At the r2SCAN+U level, radium lutetium iron oxide (RaLuFe4O7) in P1, No. 1 shows a shortest Fe–O distance of 1.90 Å, a shortest Lu–O distance of 2.19 Å and a shortest Ra–O distance of 2.81 Å.